First-principles data

AlGaN<sub>2</sub> in P-4m2 | DFT-PBE | unit cell volume 89.57 Å³ | number of atoms in the cell 8